Simulation summary

crystal; space group; theory; mass that the first step gives off as H2 [%]
rhombohedral BaPtH6; R-3m; DFT (r2SCAN); 0.60